DFT (PBEsol) predicts that tetragonal Fe5Mn2Ti (space group I4/mmm) (remark: doubtful) has a conventional cell volume of 175.0 Å³, a number of formula units Z of 2 and a volume per atom of 10.93 Å³. rev-vdW-DF2 predicts that TaMo2Se3S3 (space group Cm) has a conventional cell volume of 353.4 Å³ and a number of atoms in the cell of 18. r2SCAN meta-GGA gives trigonal In4O5W (space group P-3m1) a unit cell volume of 146.3 Å³, a number of atoms in the cell of 10 and a volume per atom of 14.63 Å³. HSE06 hybrid DFT predicts that orthorhombic Ga2Li2O5Zn (space group Cmc21) has a conventional cell volume (Z = 4) of 437.2 Å³.